| compound | space group | theory | result |
|---|---|---|---|
| MgHg2Se3 | Imm2 | DFT (r2SCAN) | conventional cell volume (12 atoms) 340.6 Å³; volume per atom 28.38 Å³ |
| Cu2HgTiS4 | I-42m | DFT-PBEsol | volume of the conventional unit cell 314.4 Å³; number of formula units Z 2 |
| GaAl2In2BAs6 | Cm | hybrid DFT (HSE06) | unit cell volume 547.9 Å³; number of atoms in the cell 24 |
| ordered NaTa0.5Nb0.5S3 | Fm-3m | DFT-PBE | conventional cell volume 903.8 Å³; number of atoms in the cell 40; volume per atom 22.59 Å³ |
| Sc3Ag2 | I4/mmm | DFT-PBEsol | volume of the unit cell 203.8 Å³; number of formula units Z 2 |
| K2FeCoSe4 | C2 | DFT-PBE | unit-cell volume (16 atoms) 439.1 Å³ |
| MgCo2 | P6_3/mmc | DFT (r2SCAN) | volume of the unit cell 316.8 Å³; number of atoms in the cell 24 |
| Sc2BiTe | C2/m | DFT-PBEsol | unit cell volume 202.6 Å³; number of atoms in the cell 8 |
| Bi2ZrWO8 | C2 | DFT-PBEsol | cell volume (24 atoms) 317.7 Å³; volume per atom 13.24 Å³ |
| Au2AgGa | I4/mmm | WC | unit cell volume (Z = 2) 134.1 Å³ |
| Sc2NiIrIn4 | Amm2 | DFT (r2SCAN) | conventional cell volume 315.4 Å³; number of atoms in the cell 16; volume per atom 19.71 Å³ |
| MnSnF6 | Fm-3m | r2SCAN+U | cell volume V 539.8 Å³; number of formula units Z 4 |